According to r2SCAN, AlAg6Sr12 in Im-3 has a conventional cell volume (38 atoms) of 1411 Å³. At the r2SCAN level, Ag2W5Mg3 in Cmme shows a conventional cell volume (Z = 16) of 2702 Å³ and a volume per atom of 16.89 Å³. According to SevenNet-l3i5 (machine-learned potential), TiPtO4 in P-421m has a conventional cell volume (12 atoms) of 134.1 Å³. At the HSE06+D3 level, zinc(II) chloride in I-42d shows a conventional cell volume (Z = 4) of 289.7 Å³. According to r2SCANh, Lu2S3 in R-3c has a conventional cell volume (hexagonal axes, 30 atoms) of 712.2 Å³. According to PET-OMat-S (machine-learned potential), AlCuCo in P3m1 has a conventional cell volume of 37.18 Å³ and a number of formula units Z of 1. According to r2SCAN, carborundum in Imm2 has a conventional cell volume (Z = 6) of 128.9 Å³. At the r2SCAN+D4 level, hafnium dinitride in P6_3/mmc shows a conventional cell volume (Z = 2) of 80.40 Å³ and a volume per atom of 13.40 Å³. According to PBE+U, Fe2La2SrO7 in I4mm has a conventional cell volume of 316.8 Å³, a number of formula units Z of 2 and a volume per atom of 13.20 Å³. According to r2SCAN, ScO in P-6m2 has a conventional cell volume of 22.70 Å³ and a number of atoms in the cell of 2. At the PBEsol level, Ga2Ca5N4 in Cmce shows a conventional cell volume of 750.2 Å³ and a number of atoms in the cell of 44. According to r2SCAN, Ga4Zn4La3 in Immm has a conventional cell volume (22 atoms) of 480.5 Å³. According to vdW-DF-cx, rocksalt potassium bromide in Fm-3m has a conventional cell volume of 287.6 Å³ and a number of formula units Z of 4. At the r2SCAN level, Ba3La2Sb4 in P21/c shows a conventional cell volume of 1384 Å³ and a number of atoms in the cell of 36. At the PET-OMat-S (machine-learned potential) level, TiHf2C3 in I4/mmm shows a conventional cell volume (Z = 2) of 142.1 Å³ and a volume per atom of 11.84 Å³. According to r2SCAN, FeTcMoB2 in Cmmm has a conventional cell volume (20 atoms) of 206.2 Å³.